LDA+U+SOC predicts that stannite CuInMn$_{2}$Se$_{4}$ (-2.25% equibiaxial strain in (001)) has a calculated band gap of 0.94 eV. the study of adsorption in HSE06 (starting from r2SCAN's structures) predicts that the (210) surface plane of IrNiSi (Pnma, No. 62) has an adsorption energy of CO by HSE06 of -2.186 eV. DFT-r2SCAN gives AlIrTiZn (F$\bar{4}$3m, No. 216) (remark: signs depend on the cell's orientation) a second-harmonic coefficient (d14) of -176 pm/V. DFT-r2SCAN predicts that orthorhombic-I HfO$_{2}$ has a thermal expansion at 300 K (a) of 6.1 ppm/K, a thermal expansion at 300 K (b) of 6.1 ppm/K and a thermal expansion at 300 K (c) of 5.0 ppm/K. Experimentally, HfO2 (monoclinic, P21/c) has a linear thermal expansion coefficient of 5.6 10⁻⁶/K. Experimentally, HfO2 (monoclinic, baddeleyite type, P21/c) has a linear thermal expansion coefficient of 5.85 10⁻⁶/K. DD-r2SCANH with spin-orbit coupling gives imiterite Ag$_{2}$HgS$_{2}$ a calculated band gap of 1.52 eV. CAM-B3LYP predicts that ordered SrSe$_{0.25}$Te$_{0.75}$ (Cmmm, No. 65) has a lowest optical phonon at the zone centre (negative if imaginary) of 55.71 cm⁻¹. DFT-r2SCAN gives Ta4NbMn5 (P4/mmm) an interband ε2 (3 eV) of 29 and an interband ε2 (5 eV) of 16. r2SCAN + SOC predicts that holes in monoclinic ScOF (P21/c) has a highest power factor over relaxation time (300 K) of 44 ×10¹⁰ W/(m K² s), a highest power factor over relaxation time (600 K) of 78 ×10¹⁰ W/(m K² s) and a highest power factor over relaxation time (900 K) of 88 ×10¹⁰ W/(m K² s). WC predicts that the point defect $\mathrm{Vac_{V}}^{×}$ (site 3 of 5) in Al$_{3}$GeV$_{12}$ (Pmmm, No. 47) (simulation box of 32 atoms) has a density of states within about 0.4 eV of the Fermi level of 1.317 states/eV per atom. r2SCAN + SOC predicts that electrons in Zr3Pd4Bi2Sb2 (I-42m) (remark: The undoped crystal's own electrons and holes change the coefficient by 10 μV/K or more up to 10¹⁸ per cm³ at 600 K and up to 10¹⁹ at 900 K, and the second set's often at heavier doping and lower temperature too. Those values hang on the gap, and on giving electrons and holes the same relaxation time. HSE06 gives these bands a gap of 0.78 eV) has a highest power factor over relaxation time (300 K) of 13 ×10¹⁰ W/(m K² s), a highest power factor over relaxation time (600 K) of 38 ×10¹⁰ W/(m K² s) and a highest power factor over relaxation time (900 K) of 62 ×10¹⁰ W/(m K² s). DFT-r2SCAN gives Ca2CuF8 (C2/m) a bulk modulus of 72 GPa. MACE-MPA-0 (machine-learned potential) gives Au$_{2}$Cu$_{3}$ (R$\bar{3}$m, No. 166) a bulk modulus of 117 GPa.